Simulation summary

crystal; space group; case; functional; remark; result
ordered GaSb₀.₂₅As₀.₇₅; #215; As-site vacancy; r²SCAN+rVV10 with HSE06 band edges; -; "(−1/+1) defect level above the top of the valence band 0.18 eV; (−1/+1) defect level below the bottom of the conduction band 0.65 eV"
Ba₂LaTaO₆; #12; Ta-site vacancy; r²SCAN with HSE06 band edges; further charges may be stable; "(−4/−3) defect level above the top of the valence band 2.34 eV; (−4/−3) defect level below the bottom of the conduction band 2.76 eV; (−5/−4) defect level above the top of the valence band 2.35 eV; (−5/−4) defect level below the bottom of the conduction band 2.75 eV"